Calculations on Hf1 K1 La1 Nb1 O6 in F-43m, No. 216 with PET-MAD-S 1.6 (machine-learned potential) yield a cell volume (Z = 4) of 536.3 Å³. With LDA, we obtain for MoAu2Cu in P4mm a conventional cell volume of 59.21 Å³ and a number of formula units Z of 1. Calculations on Bi1 La4 Lu1 O24 V6 in C2, No. 5 with r2SCAN yield a cell volume V of 933.1 Å³ and a number of atoms in the cell of 72. With r²SCAN+U, we obtain for Be1 Co1 O6 Te2 in P2_1, No. 4 a unit cell volume (20 atoms) of 269.4 Å³ and a volume per atom of 13.47 Å³.